First-principles data

Within optB86b-vdW, Fe2P-type Pt2Ge (P-62m) is found to have a volume of the unit cell (9 atoms) of 139.9 Å³.
monoclinic Pd2Pt4Bi (C2/m) was studied in DFT (r2SCAN), where its volume of the unit cell (Z = 2) equals 230.2 Å³.
Cs2SnGeCl6 (R3m) was studied in r2SCAN+rVV10, where its volume of the unit cell (hexagonal axes) equals 968.1 Å³ and its number of formula units Z equals 3.
double perovskite Cs2CuInBr6 was studied in MACE-MPA-0 (machine-learned potential), where its volume of the unit cell equals 1315 Å³ and its number of formula units Z equals 4.
hexagonal Sc2FeO3S (P-6m2) was studied in PET-OMat-S (machine-learned potential) (remark: doubtful: it relaxed to a cell whose proportions differ from the given one's by over 8%), where its volume of the unit cell equals 115.0 Å³ and its number of formula units Z equals 1.
tetragonal Ta2VN4 (I-4m2) was studied in DFT (r2SCAN), where its volume of the unit cell (14 atoms) equals 141.8 Å³.
BeCu3Te4 (P-43m) was studied in HSE03+SOC, where its volume of the unit cell (Z = 1) equals 196.2 Å³ and its volume per atom equals 24.53 Å³.
GeSi3 (R3m) was studied in GFN1-xTB (tight binding), where its volume of the unit cell (hexagonal axes, 12 atoms) equals 270.4 Å³.